Calculations on Co3Al4 [#166] with DFT (r2SCAN) yield a bulk modulus K of 135 GPa. Calculations on ordered ZnSe0.25Te0.75 [#38] with Stillinger-Weber (force field) yield a bulk modulus K of 66 GPa. With DFT (r2SCAN), we obtain for CaLaRu2Si4 [#6] a bulk modulus K of 120 GPa. Calculations on Ca2SnGeS4 [#144] with DFT (r2SCAN) yield a bulk modulus K of 49 GPa.